* Lu2SeS2 (Immm): HSE06+D3 cell volume 247.4 Å³, number of formula units Z 2
* rhombohedral Pb3ZnSTe3 (#160): r2SCAN conventional cell volume (hexagonal axes) 879.2 Å³, number of atoms in the cell 24, volume per atom 36.63 Å³
* trigonal SrCuNiF6 (#163): PBE+U cell volume V (18 atoms) 260.1 Å³
* RbTl2TaO4 (Cm): PBEsol unit cell volume 349.2 Å³, number of atoms in the cell 16, volume per atom 21.83 Å³
* monoclinic In4Al2NAs5 (#6): PBEsol unit cell volume 286.4 Å³, number of atoms in the cell 12, volume per atom 23.87 Å³
* Ba2Pt3O8 (R-3m): HSE06 volume of the unit cell (hexagonal axes, Z = 3) 599.0 Å³, volume per atom 15.36 Å³
* tetragonal LaIr2In2 (#139): r2SCAN volume of the conventional unit cell 221.4 Å³, number of atoms in the cell 10
* monoclinic LuScCl3 (#12): HSEsol unit-cell volume (20 atoms) 543.2 Å³
* cubic CO (#225): LDA volume of the unit cell 58.28 Å³, number of atoms in the cell 8, volume per atom 7.285 Å³
* tetragonal V5Se4 (#87): PBEsol unit cell volume (18 atoms) 276.5 Å³, volume per atom 15.36 Å³
* tetragonal Pb4MnSe2Te3 (#107): r2SCAN+rVV10 (remark: not the ground state) conventional cell volume (Z = 2) 608.1 Å³, volume per atom 30.40 Å³
* HfGeO4 (Pmmn): r2SCAN unit cell volume 126.7 Å³, number of formula units Z 2
* tetragonal AgCu2AsTe4 (#82): r2SCAN+rVV10 conventional cell volume 442.2 Å³, number of atoms in the cell 16, volume per atom 27.64 Å³
* AsS (P-3m1): LDA (remark: doubtful: it relaxed to a cell whose proportions differ from the given one's by over 8%) conventional cell volume 236.1 Å³, number of atoms in the cell 12
* orthorhombic LuTaO4 (#65): MACE-MPA-0 (machine-learned potential) cell volume 155.4 Å³, number of atoms in the cell 12
* tetragonal TaRhRu2 (#123): RPBE cell volume V (Z = 1) 60.11 Å³